Simulation summary

Task: estimate the LDA result for HfZnZr [#107].
Answer: lowest zone-centre optic mode frequency (negative when imaginary) 131.7 1/cm

Q: What does PBEsol give for AgCuZn [#107]?
A: The lowest zone-centre optic mode frequency (negative when imaginary) is 138.4 1/cm, the ab-plane electron-phonon resistivity at 300 K is 4.333 μΩ·cm, the phonon-limited resistivity along the c axis at 300 K is 5.737 μΩ·cm, the electron-phonon coupling constant λ is 0.300 and the mean free path l<sub>e</sub> of conduction electrons at 300 K is 17.26 nm.

Task: estimate the PBEsol result for Au<sub>2</sub>GeSSe<sub>2</sub> [#44].
Answer: lowest zone-centre optic mode frequency (negative when imaginary) 18.22 1/cm

Task: estimate the PET-OMAD-S (machine-learned potential) result for Hg<sub>2</sub>SSe<sub>4</sub>Zn<sub>3</sub> [#160] (+3.6% biaxial strain parallel to (11-20)).
Answer: lowest zone-centre optic mode frequency (negative when imaginary) 15.73 1/cm

Task: estimate the MACE-MPA-0 (machine-learned potential) result for CaCs<sub>2</sub>O<sub>8</sub>S<sub>2</sub> [#166].
Answer: lowest zone-centre optic mode frequency (negative when imaginary) -53.81 1/cm

Task: estimate the SevenNet-l3i5 (machine-learned potential) result for SnO<sub>2</sub> (tin(IV) oxide) [#61] (+1% biaxial strain parallel to (001)).
Answer: lowest zone-centre optic mode frequency (negative when imaginary) 62.58 1/cm

Q: What does MACE-MPA-0 (machine-learned potential) give for CaGeNiSn<sub>2</sub> [#107]?
A: The lowest zone-centre optic mode frequency (negative when imaginary) is 74.71 1/cm.

Task: estimate the PBEsol result for stannite CuZn2InS4 [I-42m] (+2.4% uniaxial strain along [110], other dimensions held).
Answer: lowest zone-centre optic mode frequency (negative when imaginary) 82.42 1/cm

Q: What does rev-vdW-DF2 give for SbSCl (antimony sulfochloride) [#156]?
A: The lowest zone-centre optic mode frequency (negative when imaginary) is 97.05 1/cm.

Task: estimate the PBEsol result for BiLaO<sub>6</sub>Sc<sub>2</sub> [#146].
Answer: lowest zone-centre optic mode frequency (negative when imaginary) 95.34 1/cm

Task: estimate the r²SCAN result for YAlIn2N4 [P-42m].
Answer: lowest zone-centre optic mode frequency (negative when imaginary) 123.3 1/cm, mean high-frequency relative permittivity 6.314 and zero-frequency electronic refractive index (directional average) 2.513

Q: What does HSE06 give for full-Heusler Co<sub>2</sub>FeSn?
A: The lowest zone-centre optic mode frequency (negative when imaginary) is 152.9 1/cm.